Simulation summary

At the r²SCAN level, SrCa5P3At3 (No. 8) shows a cell volume of 763.0 Å³ and a number of atoms in the cell of 24. At the r²SCAN level, La3GaO (P4/mmm) shows a cell volume (5 atoms) of 122.3 Å³. According to optB88-vdW, zinc-blende GaSb (F-43m) has a cell volume (Z = 4) of 243.9 Å³ and a volume per atom of 30.49 Å³. According to r²SCAN, RaAu2(SO4)4 (No. 12) has a cell volume of 788.4 Å³ and a number of formula units Z of 2. According to r²SCAN, at 300 K with vibrations, cubic Y2O3 has a cell volume of 1206 Å³, a number of atoms in the cell of 80 and a volume per atom of 15.07 Å³. According to HSE06, In4BSb5 (R3m) has a cell volume (hexagonal axes, Z = 3) of 949.9 Å³. According to HSE06, AuPd4 (No. 71) (remark: doubtful: it relaxed to a cell whose proportions differ from the given one's by over 8%) has a cell volume of 154.6 Å³ and a number of atoms in the cell of 10. At the r²SCAN+rVV10 level, CrPSe4 (No. 12) shows a cell volume (24 atoms) of 563.5 Å³.